Computed values

DFT-LDA gives WMo3 (space group P2/m) a formation enthalpy of 0.00 eV atom⁻¹.